With HSEsol, we obtain for RbK2NbSe4 [I-42m] a cell volume of 523.5 Å³ and a number of formula units Z of 2. With r2SCAN, we obtain for Ni$_3$Lu$_2$Si [P6$_3$/mmc] a cell volume (12 atoms) of 175.7 Å³ and a volume per atom of 14.64 Å³. With r²SCAN+rVV10, we obtain for Pd$_2$BaSb$_2$ [P4/nmm] a cell volume of 241.6 Å³ and a number of atoms in the cell of 10. Calculations on ScAg8 [I4/mmm] with r²SCAN+SOC yield a cell volume (18 atoms) of 318.3 Å³. With r2SCAN, we obtain for Sc$_7$N [P6$_3$/mmc] a cell volume (Z = 2) of 344.5 Å³ and a volume per atom of 21.53 Å³. With MACE-MPA-0 (machine-learned potential), we obtain for In2NP [P3m1] a cell volume (Z = 1) of 82.42 Å³. Calculations on HfCs$_2$F$_6$ [R$\bar{3}$] with LDA yield a cell volume (hexagonal axes) of 513.3 Å³, a number of atoms in the cell of 27 and a volume per atom of 19.01 Å³. Calculations on Pb$_6$S$_5$Te [C2/m] with HSE06 yield a cell volume of 669.3 Å³, a number of formula units Z of 2 and a volume per atom of 27.89 Å³. With HSEsol, we obtain for Ru$_3$TaGe$_2$ [P4/mmm] a cell volume of 83.03 Å³ and a number of atoms in the cell of 6. With r2SCAN, we obtain for AgPdGaF6 [P42nm] a cell volume of 247.5 Å³ and a number of formula units Z of 2. With r2SCAN, we obtain for BaSrLuH7 [C2/c, no. 15] a cell volume of 1148 Å³, a number of atoms in the cell of 80 and a volume per atom of 14.35 Å³. With r2SCAN, we obtain for Hg$_2$MgTe$_3$ [Cc] a cell volume (24 atoms) of 835.7 Å³.